Computed values

r2SCAN+rVV10 gives trigonal PbCe₂At₂ in P3̄m1 a separation of the two highest valence bands in the VBM spin channel of 0.00 eV.